According to r2SCAN+rVV10, C10H22Br2N2 (space group C2/c, monoclinic) has a mh* (6° from a*) of 6.2 mₑ, a hole effective mass along [010] of 18 mₑ and a hole mass 6° off the c-axis of 48 mₑ.
At the r2SCAN+rVV10 level, P3121 BaZnO2(10-12) on Pbca PdSe2(001), fit 2 shows an ideal work of separation (W_sep) of 0.621 J m-2, a smallest cross-interface atomic separation of 1.90 Å and an interfacial dipole shift of -2.18 eV.
According to MACE-MPA-0 (machine-learned potential), Na2InSbI5Br (space group P1, triclinic) has an enthalpy of formation of -0.93 eV/atom.
At the r2SCAN level, Y2Pd2Pt4B (space group I4/mmm, tetragonal) shows an EFG tensor eigenvalue Vzz for B of 0.87 ×10²¹ V/m², an asymmetry parameter of the electric field gradient at B of 0.00, a magnitude of the B quadrupole coupling constant of 0.853 MHz and a B NQR frequency ν_NQR (highest line) of 0.427 MHz.
According to DD-r2SCANH, Ca2SiS4 (space group Pnma, orthorhombic) has a computed VBM–CBM gap of 5.19 eV.
According to r2SCAN+SOC, Mo(Sc) (15-fold site) in Sc5Si3 (space group P6_3/mcm, hexagonal) (site fraction 1/20) (remark: doubtful: it includes the strain energy of another functional's geometry) has a substitution energy E_sub of 1.47 eV.
According to r2SCAN+rVV10, Re (0001) (P6_3/mmc) on Ba2ZrO4 (110) (I4/mmm) has a smallest cross-interface atomic separation of 2.13 Å and an interfacial dipole shift of 2.28 eV.
According to HSE06, V(Si)-H(i) in zinc-blende SiGe (space group F-43m, cubic) (ordered arrangement of the alloy atoms) (remark: another spin is within 0.1 eV) has a magnetic moment (q = -1) of 2 Bohr magnetons.